Simulation summary

Zr2TiN (Immm, no. 71), O at an interstitial site by DFT-r2SCAN → binding energy of a single interstitial O atom 5.52 eV, effective volume of one added oxygen atom 0.1 Å³, total magnetic moment of the cell with one extra O atom relative to the pristine cell 0.00 μ_B